YbNi$_2$Sn (Pm$\bar{3}$m, No. 221) by HSE06 => volume of the conventional unit cell 280.8 Å³, number of atoms in the cell 16, volume per atom 17.55 Å³
Ga2Sb2NP3 (P3m1) by PET-OMat-S (machine-learned potential) => volume of the conventional unit cell (8 atoms) 184.1 Å³
Cs$_4$Ge(P$_2$Se$_6$)$_2$ (Pca2$_1$, No. 29) by AM05 (remark: it relaxed far from the starting structure) => volume of the conventional unit cell (Z = 4) 2981 Å³, volume per atom 35.49 Å³
Li$_2$Mg$_2$PN (R$\bar{3}$m, No. 166) by r²SCAN+rVV10 => volume of the conventional unit cell (hexagonal axes) 256.0 Å³, number of atoms in the cell 18